First-principles data

Task: estimate the r2SCAN+U result for Mg2CoO3 (magnesium cobalt oxide) [Immm, No. 71].
Answer: unit cell volume 113.2 Å³ and number of atoms in the cell 12

Task: estimate the SevenNet-0 (machine-learned potential) result for YAgF4 [R-3m].
Answer: unit cell volume (hexagonal axes) 279.1 Å³ and number of formula units Z 3

Task: estimate the r²SCAN result for Y5ZrN6 (yttrium zirconium nitride) [C2/m, No. 12].
Answer: unit cell volume (Z = 2) 338.4 Å³

Q: What does PBEsol give for Y2SbTe [C2/m]?
A: The unit cell volume is 226.6 Å³ and the number of formula units Z is 2.

Q: What does EAM (force field) give for Fe2Co3 [I4/mmm]?
A: The unit cell volume is 113.3 Å³ and the number of formula units Z is 2.

Q: What does r2SCAN+U give for Cu3FeGaRh3O9 [P3m1, No. 156]?
A: The unit cell volume is 194.1 Å³ and the number of formula units Z is 1.

Task: estimate the PBEsol result for Hg2Mg2SeTe3 [P3m1].
Answer: unit cell volume 260.7 Å³, number of atoms in the cell 8 and volume per atom 32.58 Å³

Q: What does r²SCAN give for Cs2HfS3 (cesium hafnium sulfide) [Cmcm, No. 63]?
A: The unit cell volume (Z = 4) is 807.8 Å³.